DFT results

When Al on Hf's site next to F on O's site in HfO2 (Pca21) is calculated with HSE06 (remark: the host may rearrange around Al_Hf–F_O(+2); the host may rearrange around Al_Hf(+1)), the binding energy (positive if they attract) (Fermi level at the host's own trapped hole's level) is 0.11 eV.